Simulation summary

Formula & Space group & Functional & Result \\
\hline
hexagonal AuCuPt₂ & P6₃/mmc, No. 194 & r2SCAN & cell volume V 120.2 Å³; number of atoms in the cell 8 \\
Nb3Pd & Pm-3n & r2SCAN & unit cell volume 138.6 Å³; number of atoms in the cell 8 \\
Ag2GeSiS4 & Pmn21 & PET-OMAD-S (machine-learned potential) & unit cell volume 337.0 Å³; number of formula units Z 2; volume per atom 21.07 Å³ \\
rhombohedral CoMo₄Ru & R3̄m, No. 166 & PBEsol & cell volume (hexagonal axes) 286.3 Å³; number of formula units Z 3 \\
cubic BaMg₄Sr & F4̄3m, No. 216 & r2SCAN & unit-cell volume 786.5 Å³; number of formula units Z 4 \\
MgZn2Al3Sb3Te3 & Cm & HSE06 & unit cell volume (Z = 2) 717.9 Å³; volume per atom 29.91 Å³ \\
monoclinic Pb₄Se₃Te₂Zn & Cm, No. 8 & PBEsol & volume of the unit cell (20 atoms) 582.3 Å³ \\
orthorhombic RuSiY & Pnma, No. 62 & r2SCAN & unit cell volume 214.2 Å³; number of atoms in the cell 12 \\
monoclinic Cd₂HgS₃ & Cc, No. 9 & r2SCAN & cell volume (24 atoms) 616.4 Å³ \\
Ba4Ag3Au & Pm & r2SCAN & volume of the unit cell 283.2 Å³; number of atoms in the cell 8 \\
A-gadolinium sesquioxide & - & CHGNet 0.3.0 (machine-learned potential) & cell volume 72.52 Å³; number of atoms in the cell 5 \\
Gd2AsF3 & P-3m1 & r2SCAN & cell volume (6 atoms) 94.20 Å³; volume per atom 15.70 Å³ \\
tetragonal ordered Hf₀.₅Zr₀.₅C & P4/mmm, No. 123 & PBE & cell volume (4 atoms) 50.63 Å³ \\
rhombohedral AsGePPb & R3m, No. 160 & rev-vdW-DF2 & unit cell volume (hexagonal axes, Z = 3) 294.8 Å³ \\
monoclinic F₆LiNiSr & Cc, No. 9 & r2SCAN+U & conventional cell volume 468.7 Å³; number of formula units Z 4; volume per atom 13.02 Å³ \\
TeO3 & R-3 & PBE & volume of the unit cell (hexagonal axes, 24 atoms) 409.9 Å³ \\
Mn2NBr & R-3m & r2SCAN+rVV10 & volume of the unit cell (hexagonal axes, Z = 3) 177.5 Å³ \\
HfScTi2P2 & P4mm & PBEsol & volume of the unit cell (6 atoms) 94.82 Å³; volume per atom 15.80 Å³ \\
trigonal ordered HgS₀.₇₅Se₀.₂₅ & P3m1, No. 156 & MACE-MPA-0 (machine-learned potential) & volume of the conventional unit cell 449.3 Å³; number of atoms in the cell 16; volume per atom 28.08 Å³ \\
YScNb3C4 & Cm & r2SCAN & unit-cell volume (Z = 2) 244.4 Å³ \\
orthorhombic BaH₄Se₃ & Pmc2₁, No. 26 & r2SCAN+rVV10 & conventional cell volume 324.8 Å³; number of atoms in the cell 16 \\
Ag2Zn4AlSi & P-6m2 & r2SCAN & volume of the unit cell 132.1 Å³; number of atoms in the cell 8 \\
Y5InN6 & P2/m & PBEsol & unit cell volume 168.6 Å³; number of formula units Z 1 \\
Co4IrRhSi2 & P-4m2 & PET-OMat-S (machine-learned potential) & unit cell volume (8 atoms) 95.30 Å³ \\
trigonal Ag₂F₆Tc & P3̄m1, No. 164 & PBEsol & unit cell volume (9 atoms) 113.8 Å³; volume per atom 12.65 Å³ \\
hexagonal close-packed elemental manganese & - & r2SCAN & cell volume V (2 atoms) 20.84 Å³ \\
rhombohedral CInOY & R3̄m, No. 166 & r2SCAN & unit cell volume (hexagonal axes, Z = 6) 376.8 Å³ \\
tetragonal AsSn₅Te₄ & I4/mmm, No. 139 & r2SCAN+rVV10 & volume of the conventional unit cell (20 atoms) 598.8 Å³ \\
trigonal Bi₂CaMg₂ & P3̄m1, No. 164 & PBE & unit cell volume (Z = 1) 153.4 Å³ \\
monoclinic Cu₃Mn₂O₄S₃Sr₃ & P2, No. 3 & r2SCAN+U & unit-cell volume 472.5 Å³; number of atoms in the cell 30 \\
rhombohedral AgCl₃ & R3̄m, No. 166 & HSE06 & cell volume (hexagonal axes) 332.2 Å³; number of formula units Z 3; volume per atom 27.68 Å³ \\
orthorhombic ordered Sc₀.₄Ga₀.₄In₀.₂N & Immm, No. 71 & PBE0 & unit cell volume 216.8 Å³; number of atoms in the cell 20; volume per atom 10.84 Å³ \\